Computed values

With rev-vdW-DF2, we obtain for BNO4 [No. 82] a unit cell volume (Z = 2) of 97.78 Å³.
With PET-OMat-S (machine-learned potential), we obtain for Pd5Sn [Cmme] a cell volume of 384.9 Å³ and a number of atoms in the cell of 24.
Calculations on Cs3PO2S2 [No. 44] with r2SCAN yield a cell volume of 487.2 Å³ and a number of atoms in the cell of 16.
With AM05, we obtain for CsCl-type ruthenium monosilicide a unit cell volume (2 atoms) of 24.51 Å³.
Calculations on OsKCs2O6 [No. 42] with r2SCAN yield a volume of the conventional unit cell of 748.0 Å³ and a number of formula units Z of 4.
With LDA, we obtain for B2NP [No. 187] a cell volume (4 atoms) of 51.84 Å³ and a volume per atom of 12.96 Å³.
With SevenNet-0 (machine-learned potential), we obtain for Al4AgNi2Rh [No. 123] a cell volume V of 108.0 Å³, a number of formula units Z of 1 and a volume per atom of 13.50 Å³.
With r2SCAN, we obtain for NiCo6Ti5 [No. 71] a unit cell volume of 295.3 Å³ and a number of atoms in the cell of 24.
With r2SCAN, we obtain for Al4Au3Sr2Ge [No. 115] a volume of the conventional unit cell of 211.7 Å³ and a number of formula units Z of 1.
With PBE, we obtain for CsCl-type RhZr a cell volume of 35.78 Å³, a number of formula units Z of 1 and a volume per atom of 17.89 Å³.
Calculations on ScYSeS [No. 6] with MACE-MPA-0 (machine-learned potential) yield a volume of the unit cell (8 atoms) of 170.5 Å³.
Calculations on ordered Cd0.5Mg0.5S0.5Se0.5 [No. 25] with LDA yield a volume of the conventional unit cell of 100.0 Å³ and a number of atoms in the cell of 4.